tetragonal tantalum tetrafluoride (No. 139), biaxial ε$_∥$ = -3%, (001) plane by LDA (VWN) → density of states within about 0.2 eV of the Fermi energy 0.553 states/eV per atom